Simulation summary

[DFT-PBEsol] Ag2CuS2 (silver copper sulfide) (P2_1/c): volume of the conventional unit cell (10 atoms) = 172.9 Å³, volume per atom = 17.29 Å³
[DFT-r2SCAN] intermetallic FeCo2 (I4/mmm): volume of the conventional unit cell = 67.50 Å³, number of atoms in the cell = 6
[DFT-r2SCAN] intermetallic TaNbPd2 (P4/mmm): volume of the conventional unit cell (4 atoms) = 64.29 Å³
[r²SCAN+rVV10] defect chalcopyrite HgIn2Se4: volume of the conventional unit cell = 399.7 Å³, number of atoms in the cell = 14
[r²SCAN+D3(BJ)] 1T-VTe2 (P-3m1): volume of the conventional unit cell = 76.83 Å³, number of formula units Z = 1
[DFT-PBE] RuPdNi2Ge4 (ruthenium palladium nickel germanide) (Pm): volume of the conventional unit cell = 119.8 Å³, number of atoms in the cell = 8
[DFT-r2SCAN] cubic perovskite CsCdF3 (Pm-3m): volume of the conventional unit cell (Z = 1) = 90.37 Å³
[BEEF-vdW] Ti2Zr2O (titanium zirconium oxide) (P4/mmm): volume of the conventional unit cell (5 atoms) = 84.27 Å³, volume per atom = 16.85 Å³
[DFT-PBEsol] intermetallic Rh2Al3 (P-3m1): volume of the conventional unit cell = 75.95 Å³, number of formula units Z = 1
[DFT-r2SCAN] MgZnAlO2(BO3) (Pmc2_1): volume of the conventional unit cell = 325.4 Å³, number of formula units Z = 4
[DFT-r2SCAN] Ti4C3N (Pm-3m): volume of the conventional unit cell = 79.60 Å³, number of formula units Z = 1
[PET-OMat-S (machine-learned potential)] MnN (manganese nitride) (Fm-3m): volume of the conventional unit cell (8 atoms) = 67.05 Å³
[PBE+U] Mo2WSe9 (P-3m1): volume of the conventional unit cell (12 atoms) = 363.6 Å³, volume per atom = 30.30 Å³
[DFT-r2SCAN] Sr2CaIn4O9 (strontium calcium indium oxide) (R32): volume of the conventional unit cell (hexagonal axes, 48 atoms) = 697.1 Å³
[DFT-r2SCAN] Li8SnSi (lithium tin silicide) (I4_1/a): volume of the conventional unit cell = 672.8 Å³, number of formula units Z = 4, volume per atom = 16.82 Å³
[DFT-r2SCAN] intermetallic Co2NiPd (P4/nmm): volume of the conventional unit cell = 95.07 Å³, number of formula units Z = 2, volume per atom = 11.88 Å³